Simulation summary

* Zn₃Ag₅Ba₂ (space group No. 115): r²SCAN worst-axis resistivity scaling figure of merit ρ_0 × λ 30.8 ×10⁻¹⁶ Ω m²
* Ru₃Zr₂Si₄ (space group No. 15): r²SCAN worst-axis resistivity scaling figure of merit ρ_0 × λ 81.5 ×10⁻¹⁶ Ω m²
* ZnBa₂SbSe₅ (space group No. 36): r2SCAN+rVV10 worst-axis resistivity scaling figure of merit ρ_0 × λ 90.2 ×10⁻¹⁶ Ω m²
* NiMgCa (space group No. 62): r²SCAN worst-axis resistivity scaling figure of merit ρ_0 × λ 19.2 ×10⁻¹⁶ Ω m²
* Ca₄SiBi (space group No. 15): r²SCAN worst-axis resistivity scaling figure of merit ρ_0 × λ 538 ×10⁻¹⁶ Ω m², spin polarisation of the current -10 %
* FeZnGe4 (space group I4/mcm): r²SCAN worst-axis resistivity scaling figure of merit ρ_0 × λ 74.0 ×10⁻¹⁶ Ω m²
* C8H4CuN4NiS4 (space group P42/mmc): r2SCAN+rVV10 worst-axis resistivity scaling figure of merit ρ_0 × λ 433 ×10⁻¹⁶ Ω m², spin polarisation of the current -38 %
* Y2AgIn3 (space group P3m1): r²SCAN worst-axis resistivity scaling figure of merit ρ_0 × λ 107 ×10⁻¹⁶ Ω m²
* Pd₄Ti₃Si₄ (space group No. 71): r²SCAN worst-axis resistivity scaling figure of merit ρ_0 × λ 79.8 ×10⁻¹⁶ Ω m²
* FeB-type PtY: r²SCAN worst-axis resistivity scaling figure of merit ρ_0 × λ 24.2 ×10⁻¹⁶ Ω m²
* Zn₁₁Zr (space group No. 141): r²SCAN worst-axis resistivity scaling figure of merit ρ_0 × λ 25.1 ×10⁻¹⁶ Ω m²
* V2CrGe6 (space group C222): r²SCAN worst-axis resistivity scaling figure of merit ρ_0 × λ 36.1 ×10⁻¹⁶ Ω m², spin polarisation of the current -73 %
* Ru₃V₂Nb (space group No. 123): r²SCAN worst-axis resistivity scaling figure of merit ρ_0 × λ 36.0 ×10⁻¹⁶ Ω m²
* CuBaSb₃ (space group No. 63): r2SCAN+rVV10 worst-axis resistivity scaling figure of merit ρ_0 × λ 167 ×10⁻¹⁶ Ω m²
* Al₂ZnMg (space group No. 62): r²SCAN worst-axis resistivity scaling figure of merit ρ_0 × λ 22.7 ×10⁻¹⁶ Ω m²
* MoZrP (space group No. 189): r²SCAN worst-axis resistivity scaling figure of merit ρ_0 × λ 41.4 ×10⁻¹⁶ Ω m²